First-principles data

Compound, Space group, Case, Method, Remark, Result
barium nitridoborate, P2_12_12_1, electrons in the conduction band, HSE06 + SOC, -, "S (300 K, doping 1e+18 cm⁻³) -544 uV/K; S (300 K, doping 1e+19 cm⁻³) -348 uV/K; S (300 K, doping 1e+20 cm⁻³) -162 uV/K; S (300 K, doping 1e+21 cm⁻³) -22 uV/K"
Tb2CuB8O16, P2_1/c, -, r2SCAN, -, effective DOS N_v (T = 300 K) 2.9e+20 cm⁻³; valence-band separation E_v1 − E_v2 within the VBM spin channel 0.00 eV; magnitude of the VBM offset between spin channels 0.28 eV
Co7Pt, Fmm2, -, r2SCAN, -, total magnetic moment per atom 1.65 μ_B/atom
Li8Cu7In16S32, P-4, no spin, r2SCAN, -, volume per atom 22.2 Å³/atom
RhSnTe, P2_1/c, electrons in the conduction band, r²SCAN + SOC, "The undoped crystal's own electrons and holes change the coefficient by 10 μV/K or more up to 10¹⁸ per cm³ at 300 K, up to 10¹⁹ at 600 K and up to 10²⁰ at 900 K, and the second set's often at heavier doping and lower temperature too. Those values, of which some even have their sign reversed, hang on the gap, and on giving electrons and holes the same relaxation time. r2SCAN usually makes a gap too narrow. HSE06 gives these bands a gap of 0.49 eV", "S (600 K, doping 1e+18 cm⁻³) -9 uV/K; S (600 K, doping 1e+19 cm⁻³) -254 uV/K; S (600 K, doping 1e+20 cm⁻³) -231 uV/K; S (600 K, doping 1e+21 cm⁻³) -108 uV/K"
Mg2VIr3, Cmmm, -, r2SCAN, -, mean imaginary dielectric constant ε₂ due to interband transitions at wavelengths of 800 to 2500 nm 41
Na2NiTeO6, P-31c, -, r²SCAN+U, -, volume per atom 11.6 Å³/atom
scandium monosulfide, P6_3/mmc, -, r2SCAN, -, Sc 3d partial density of states at the Fermi level per eV per Sc atom 0.70; S 3p partial density of states at the Fermi level per eV per S atom 0.031